DFT results

r²SCAN gives Ca2Rh4ZnGe3 (P-4m2) a Re(ε) at 633 nm of -5.4 and an ε″(633 nm) of 18. r²SCAN gives La2PdAg (P2_1/m) a Re(ε) at 633 nm of -3.4 and an ε″(633 nm) of 11. r²SCAN gives Pd3Te2 (R32) a Re(ε) at 633 nm of -4.0 and an ε″(633 nm) of 16. r²SCAN predicts that Sc2RhIn8 (P4/mmm) has a Re(ε) at 633 nm of -5.6 and an ε″(633 nm) of 29. r²SCAN gives Pd4SnSe8 (F-43m) a Re(ε) at 633 nm of 6.5 and an ε″(633 nm) of 13. r²SCAN gives HfPd5Sb (P4/mmm) a Re(ε) at 633 nm of 7.6 and an ε″(633 nm) of 30. r²SCAN gives LaIn (Cmcm) a Re(ε) at 633 nm of 2.2 and an ε″(633 nm) of 20. r²SCAN predicts that LaAgC (C2/m) has a Re(ε) at 633 nm of -1.7 and an ε″(633 nm) of 13. r²SCAN predicts that CaFe2P2 (I4/mmm) has a Re(ε) at 633 nm of 1.7 and an ε″(633 nm) of 22. r²SCAN predicts that cubic Laves phase GdNi2 has a Re(ε) at 633 nm of -4.8 and an ε″(633 nm) of 25. r²SCAN predicts that CaMgCu2Ge2 (P-3m1) has a Re(ε) at 633 nm of 0.19 and an ε″(633 nm) of 6.6. r²SCAN gives Fe6RhPt (P4/mmm) a Re(ε) at 633 nm of -5.3 and an ε″(633 nm) of 23. r²SCAN+rVV10 predicts that NbSe2 (niobium diselenide) (R-3m) has a Re(ε) at 633 nm of 0.92 and an ε″(633 nm) of 4.0. r²SCAN gives LaCuSn3 (Cmmm) a Re(ε) at 633 nm of -0.02 and an ε″(633 nm) of 20. r²SCAN predicts that Ca2MgIn6 (P-3m1) has a Re(ε) at 633 nm of -13 and an ε″(633 nm) of 25. r²SCAN gives Ba2Ag5In4 (Fmmm) a Re(ε) at 633 nm of -8.1 and an ε″(633 nm) of 19. r²SCAN predicts that NdNiAl (P-62m) has a Re(ε) at 633 nm of 1.5 and an ε″(633 nm) of 23. r²SCAN predicts that Sr3Ga2GeSi (Imm2) has a Re(ε) at 633 nm of 11 and an ε″(633 nm) of 13. r²SCAN predicts that VPdAl2 (P4/mmm) has a Re(ε) at 633 nm of 4.3 and an ε″(633 nm) of 27. r²SCAN predicts that Y5GaS5 (C2/m) has a Re(ε) at 633 nm of 4.2 and an ε″(633 nm) of 4.7. r²SCAN gives Zr2Se (P4/nmm) a Re(ε) at 633 nm of 5.8 and an ε″(633 nm) of 17. r²SCAN gives Fe2IrZn (P4/mmm) a Re(ε) at 633 nm of -9.1 and an ε″(633 nm) of 29. r²SCAN gives NbO2 (niobium dioxide) (P-1) a Re(ε) at 633 nm of 4.4 and an ε″(633 nm) of 6.6. r²SCAN predicts that La2Ni3PdSn4 (P-4m2) has a Re(ε) at 633 nm of -1.4 and an ε″(633 nm) of 15.